Within PBE, LiBaAuSnAs (P4/nmm) is found to have a volume of the conventional unit cell (10 atoms) of 246.4 Å³ and a volume per atom of 24.64 Å³.
Within r2SCAN, Pt4AgAu (C2/m) is found to have a cell volume V of 1148 Å³ and a number of formula units Z of 12.
Within PBEsol, CoIr3Ni2Si3 (P3m1) is found to have a unit cell volume (Z = 1) of 121.1 Å³.
Within r2SCAN, CuBe2AlSe4 (I-4) is found to have a volume of the conventional unit cell (16 atoms) of 308.2 Å³ and a volume per atom of 19.26 Å³.
Ti3Sn (Cmcm) was studied in OFR2, where its cell volume V equals 280.2 Å³, its number of atoms in the cell equals 16 and its volume per atom equals 17.51 Å³.
Within PBEsol, NbVCN (P-6m2) is found to have a cell volume V of 79.82 Å³ and a number of formula units Z of 2.
Ti2Ge (I4/mmm) was studied in PBEsol, where its unit cell volume equals 188.7 Å³ and its number of formula units Z equals 4.
Within PET-OMat-S (machine-learned potential), Ca3BiVO7 (I4mm) is found to have a unit-cell volume of 348.2 Å³, a number of atoms in the cell of 24 and a volume per atom of 14.51 Å³.
Within AM05, CoCuGeSi (Pmc2_1) is found to have a unit-cell volume of 102.4 Å³ and a number of atoms in the cell of 8.
Within r2SCAN, AlGa3P4 (P3m1) is found to have a unit cell volume of 162.7 Å³, a number of atoms in the cell of 8 and a volume per atom of 20.34 Å³.
Within PET-OMAD-S (machine-learned potential), SrMg2Rh (Cmcm) is found to have a unit cell volume of 379.8 Å³, a number of formula units Z of 4 and a volume per atom of 23.74 Å³.
Within BLYP, ordered BaSn0.5Ge0.5F6 (C2/m) is found to have a volume of the unit cell (32 atoms) of 510.7 Å³ and a volume per atom of 15.96 Å³.
Within vdW-DF3-opt2, Hf2B (R3m) is found to have a unit-cell volume (hexagonal axes) of 286.9 Å³ and a number of formula units Z of 6.
Within r2SCAN+rVV10, LiCu4Mg9BeGa5Te20 (I-4) is found to have a cell volume V of 2373 Å³ and a number of atoms in the cell of 80.
Y2Ir5InSi2 (P4/mbm) was studied in r2SCAN, where its volume of the unit cell (20 atoms) equals 335.2 Å³.
Within PBEsol, ZnScGaSe3Te (P1) is found to have a conventional cell volume of 189.6 Å³ and a number of atoms in the cell of 7.
LiRhSe2 (R3m) was studied in HSE06, where its unit cell volume (hexagonal axes, 12 atoms) equals 234.8 Å³.
Cs2FeCl4 (Pnma) was studied in r2SCAN+rVV10, where its unit cell volume equals 900.5 Å³ and its number of formula units Z equals 4.
Within r2SCAN, KNaMg2Si4O10F2 (C2) is found to have a cell volume of 482.8 Å³ and a number of atoms in the cell of 40.
Within PET-OMat-S+D3(BJ) (machine-learned potential), In2GaTeSe2 (Cm) is found to have a unit cell volume (Z = 4) of 710.6 Å³.
Within r2SCAN, Sc6Pd5Ga (Cmmm) is found to have a unit cell volume of 433.0 Å³, a number of atoms in the cell of 24 and a volume per atom of 18.04 Å³.
Within r2SCAN, LiYSeTe (R3m) is found to have a cell volume (hexagonal axes) of 310.7 Å³ and a number of atoms in the cell of 12.
Y2Hf3TiIr4 (C222) was studied in PET-OMat-S (machine-learned potential), where its volume of the conventional unit cell equals 425.3 Å³ and its number of formula units Z equals 2.
ordered W0.75Mo0.25S2 (Pm) was studied in vdW-DF-cx, where its volume of the conventional unit cell (12 atoms) equals 213.6 Å³.
Within PET-OMAD-S (machine-learned potential), TiNbMo4 (P2/m) is found to have a cell volume V (Z = 1) of 93.72 Å³ and a volume per atom of 15.62 Å³.
Mn13(As3O6)4(OH)14 (P-1) was studied in r2SCAN+U+rVV10, where its cell volume V equals 1022 Å³ and its number of formula units Z equals 1.
Within r2SCAN, Ti2Nb2Mo3 (C2/m) is found to have a cell volume of 230.2 Å³, a number of atoms in the cell of 14 and a volume per atom of 16.44 Å³.
defect chalcopyrite ZnGa2Se4 was studied in PET-OMAD-S (machine-learned potential), where its unit-cell volume equals 329.1 Å³ and its number of formula units Z equals 2.
La2Pd3PtGa2 (P3m1) was studied in r2SCAN, where its cell volume (8 atoms) equals 165.0 Å³ and its volume per atom equals 20.63 Å³.
Within r2SCAN+rVV10, NbSi2P4H (P6_3/mmc) is found to have a cell volume V (Z = 2) of 272.0 Å³.
Li3Cd2Zn2NbS8 (P-4) was studied in r2SCAN, where its cell volume (Z = 1) equals 353.3 Å³.
Mg3Pd (P6_3cm) was studied in r2SCAN, where its cell volume V equals 460.6 Å³ and its number of formula units Z equals 6.